According to GW (G0W0@r2SCAN), Cu2 Mg1 Sn1 Te4 (I-42m, #121) has a Z factor at the valence band edge of 0.69 and a quasiparticle residue at the bottom of the conduction band of 0.73.